First-principles data

HSE gives the (100) surface of double perovskite InBa$_2$SbO$_6$ (InSbO$_4$-terminated, with O beneath, from the bulk band edges) a surface electron affinity of 4.0 eV.
HSE predicts that the (331) surface of Cs2B12H12 (Fm-3) (ending in H over half a plane of H, BH (out of B2H), H (out of BH), B (out of BH), B (out of B2H), B, CsH, half a plane of H, B, B, H and B, from the bulk band edges) has a surface electron affinity of 1.3 eV.
r²SCAN+rVV10 gives the (110) surface of cubic RbCs$_2$AsF$_6$ (Fm-3m, no. 225) (10.0 Å film) a surface electron affinity of 1.2 eV.
r²SCAN gives the (110) surface of orthorhombic Ca$_2$PdO$_4$ (calcium palladium oxide) (Pbam, no. 55) (Ca-terminated, with O and O beneath, from the bulk band edges) a surface electron affinity of 2.5 eV.
LDA gives the (010) surface of Ga2AlBAs4 (Cm) (9.6 Å film) a surface electron affinity of 4.4 eV.
r²SCAN gives the (101) surface of orthorhombic Ca$_2$CuO$_3$ (calcium copper oxide) (Immm, no. 71) (Ca-terminated, with O beneath, from the bulk band edges) a surface electron affinity of 0.8 eV.
r²SCAN gives the (110) surface of monoclinic CrYO$_4$F (C2/m, no. 12) (terminated by half a layer of O, with half a layer of O and Cr beneath, from the bulk band edges) a surface electron affinity of 6.0 eV.
HSE gives the (11-20) surface of rhombohedral BaGeF$_6$ (R-3, no. 148) (F-terminated, with F and F beneath, from the bulk band edges) a surface electron affinity of 2.2 eV.
HSE predicts that the (110) surface of monoclinic MnGeO$_3$ (O-terminated, with Mn beneath, from the bulk band edges) has a surface electron affinity of 3.9 eV.
r²SCAN+rVV10 predicts that the (10-10) surface of trigonal MgHg$_4$S$_5$ (magnesium mercury sulfide) (P3m1, no. 156) (Hg$_5$S$_5$-terminated, with Mg$_2$Hg$_3$S$_5$ beneath, from the bulk band edges) has a surface electron affinity of 5.7 eV.
r²SCAN predicts that the (001) surface of triclinic BaP$_8$ (barium phosphide) (P-1, no. 2) (P-terminated, with P and BaP beneath, from the bulk band edges) has a surface electron affinity of 3.7 eV.
EV93 gives the (100) surface of orthorhombic HgZn$_2$S$_3$ (mercury zinc sulfide) (Imm2, no. 44) (5.8 Å film) a surface electron affinity of 3.5 eV.
GGA-PBEsol gives the (010) surface of lithium azide (LiN$_3$) (9.9 Å film) a surface electron affinity of 2.1 eV.
r²SCAN+rVV10 predicts that the (-211) surface of triclinic AgCu$_3$In$_4$Te$_8$ (silver copper indium telluride) (P1, no. 1) (terminated by half a layer of Te, with 2 Te beneath, from the bulk band edges) has a surface electron affinity of 4.5 eV.
HSE gives the (110) surface of monoclinic Ca$_2$O$_2$F$_2$ (C2/m, no. 12) (F-terminated, with Ca beneath, from the bulk band edges) a surface electron affinity of 1.6 eV.
r²SCAN gives the (010) surface of monoclinic Ca$_4$Hf$_4$O$_{11}$ (calcium hafnium oxide) (Pm, no. 6) (Ca$_2$O-terminated, with 2 O beneath, from the bulk band edges) a surface electron affinity of 2.0 eV.